Calculated properties

[DFT (PBEsol)] Nb2Se [No. 12]: ΔHf = -0.58 eV atom⁻¹
[r2SCAN meta-GGA] ZnH2C4O4 [No. 15]: average on-site force constant of Zn = 185 N/m, average on-site force constant of H = 232 N/m, average on-site force constant of C = 837 N/m, average on-site force constant of O = 429 N/m
[r2SCAN meta-GGA] Sc4NiCu2Ga [No. 166]: modulus of rigidity (G) = 44.0 GPa, Young's modulus = 115 GPa, Poisson's ratio ν = 0.30, crystal density = 5.30 g/cm3, bulk modulus under hydrostatic loading = 97.9 GPa, AU = 0.52
[r2SCAN meta-GGA] AgNiSe3 [No. 12]: volume scaling exponent of the magnetic moment = 4.24, bulk modulus under hydrostatic loading = 70.0 GPa
[r2SCAN meta-GGA] ZrVP [No. 62]: ΔHf = -1.22 eV atom⁻¹
[PET-OMAD-S+D3(BJ) (machine-learned potential)] CClN [No. 59], at 1.5 GPa: frequency of the lowest Γ-point optical mode (negative values denote imaginary frequencies) = 87.41 cm-1
[MS1] FePt4Pd4 [No. 139], (110)-oriented surface, 11.6 Å film: magnetic moment per atom = 0.60 μB/atom
[r²SCAN+rVV10] SnSeS [No. 186] (remark: without LO-TO splitting): maximum zone-center phonon frequency (no LO-TO splitting) = 328 cm-1
[r²SCAN+rVV10] Sr2Pd2Bi3 [No. 63]: interband imaginary permittivity ε″ at 3 eV = 8.6, interband imaginary permittivity ε″ at 5 eV = 5.9
[r²SCAN+rVV10 shifted to the HSE06 gap] Na2CdUSe4 [No. 10]: n∞ = 2.36, ε_inf = 5.58, n at 589 nm = 2.51, double refraction at long wavelengths = 0.209, birefringence at 589 nm = 0.312, direct absorption onset at α = 1 μm⁻¹ = 2.68 eV
[r²SCAN+rVV10] Nb(100) (Im-3m) grown on InGaO3(10-12) (P63/mmc): shortest film–substrate distance = 1.96 Å, interface dipole barrier = -2.11 eV
[r2SCAN meta-GGA] PrMg3 [No. 225]: bare conduction-electron plasma energy Ep = 4.31 eV, lowest plasmon energy = 11.07 eV, onset of interband transitions = 0.45 eV, negative of the ratio of the real to the imaginary part of the permittivity at 633 nm = 0.05, opaque-surface solar absorptance α_sol = 44 %, T_vis of a 10 nm film = 21 %
[r2SCAN meta-GGA] Ti6PdGe [No. 200]: interband imaginary permittivity ε″ at 0.5 eV = 96, interband imaginary permittivity ε″ at 0.75 eV = 67, interband imaginary permittivity ε″ at 1 eV = 56, interband imaginary permittivity ε″ at 1.25 eV = 58, interband imaginary permittivity ε″ at 1.5 eV = 46, interband imaginary permittivity ε″ at 2 eV = 16
[r2SCAN meta-GGA] Na4Li5(BO3)3 [No. 15]: mass-specific isochoric heat capacity at 298 K = 1.17 J/(g K)
[r²SCAN+rVV10] CaInSe2 [No. 123]: interband imaginary permittivity ε″ at 0.5 eV = 0.00, interband imaginary permittivity ε″ at 0.75 eV = 0.00, interband imaginary permittivity ε″ at 1 eV = 0.00, interband imaginary permittivity ε″ at 1.25 eV = 0.00, interband imaginary permittivity ε″ at 1.5 eV = 0.00, interband imaginary permittivity ε″ at 2 eV = 0.00
[revTPSS] RbPb2Br5 [No. 140]: ΔHf = -1.20 eV atom⁻¹
[DFT (PBEsol)] damiaoite (PtIn2), substitutional Cr on the In site (Cr_In), 1 in 16 (remark: doubtful: a missing or small moment may come from starting with too little spin, or none): energy of substitution = 2.59 eV
[HSE06 hybrid DFT] Zn2Si2As3P [No. 5]: computed minimum direct energy gap = 1.77 eV
[HSE06 + spin-orbit coupling] SrZnSbF [No. 129]: intrinsic a-axis conductivity per unit relaxation time (σa/τ) at T = 300 K = 0.0040 ×10¹⁸ per Ω m s, intrinsic a-axis conductivity per unit relaxation time (σa/τ) at T = 600 K = 0.31 ×10¹⁸ per Ω m s, intrinsic a-axis conductivity per unit relaxation time (σa/τ) at T = 900 K = 1.7 ×10¹⁸ per Ω m s, σcc/τ at zero doping and T = 300 K = 6.8e-05 ×10¹⁸ per Ω m s, σcc/τ at zero doping and T = 600 K = 0.0032 ×10¹⁸ per Ω m s, σcc/τ at zero doping and T = 900 K = 0.012 ×10¹⁸ per Ω m s
[r²SCAN+rVV10] FeB-type zirconium monosilicide: modulus of rigidity (G) = 101 GPa, Young's modulus = 248 GPa
[HSE06 hybrid DFT] CaLaOsO6 [No. 149]: maximum absolute local magnetic moment on Os (atomic-sphere integration) = 0.44 μ_B
[DFT (PBEsol)] Li2MnBr2Cl2 [No. 65], 1 + 1 superlattice: magnetic moment per atom = 0.71 μB/atom
[r²SCAN+rVV10] C14H18N2O [No. 2]: band gap pressure coefficient = -98.3 meV/GPa, computed band gap volume deformation potential = 1.07 eV, computed volume deformation potential of the minimum direct band gap = 0.98 eV, bulk modulus under hydrostatic loading = 10.8 GPa
[r²SCAN + spin-orbit coupling] MnRuZn2 [No. 123]: MAE density = 2.50 MJ/m³, magnetocrystalline anisotropy energy = 0.85 meV per magnetic atom, anisotropy field = 6.5 T, hardness parameter κ = 1.84, theoretical limit of the magnetic energy product (BH)_max = 184 kJ/m³, spin magnetisation = 0.96 T
[DFT (PBEsol)] Ag2HfCl2Br4 [No. 12]: frequency of the lowest Γ-point optical mode (negative values denote imaginary frequencies) = 27.79 cm-1, mean high-frequency relative permittivity = 4.566, long-wavelength refractive index n∞ averaged over polarisation directions = 2.137
[r²SCAN+rVV10] PuBr2Cl5 [No. 12]: c-axis hole effective mass = 1.3 m_e
[r2SCAN meta-GGA] NiIrCuGa [No. 216]: modulus of rigidity (G) = 60.9 GPa, Young's modulus = 167 GPa, Poisson's ratio ν = 0.37, crystal density = 12.8 g/cm3, bulk modulus under hydrostatic loading = 219 GPa, AU = 3.9
[r²SCAN+rVV10] AgMnTe2 [No. 72]: average QTAIM atomic volume of Ag = 21.7 Å³, average QTAIM atomic volume of Mn = 14.3 Å³, average QTAIM atomic volume of Te = 37.0 Å³
[r2SCAN meta-GGA] KNb12C8Se8 [No. 164]: crystal density = 6.03 g/cm3, E_compound − E_competing phases = 48 meV atom⁻¹, E_coh = 6.32 eV atom⁻¹, electronic density of states at the Fermi level N(EF) = 0.36 per eV per atom
[r2SCAN meta-GGA] Ba8SrPt4 [No. 12]: average QTAIM atomic volume of Ba = 39.5 Å³, average QTAIM atomic volume of Sr = 98.2 Å³, average QTAIM atomic volume of Pt = 45.6 Å³
[r²SCAN+rVV10] ZnAl2Te4(100) (I-4) grown on MoSe2(0001) (P63/mmc): W_sep = 0.16 J/m^2, shortest film–substrate distance = 3.62 Å, interface dipole barrier = -0.09 eV
[HSE06 hybrid DFT] hexagonal La2O3 [P-3m1], Zr on La's site next to a vacancy of La: total magnetization for charge state q = -2 = 0 μ_B, total magnetization for charge state q = -3 = 1 μ_B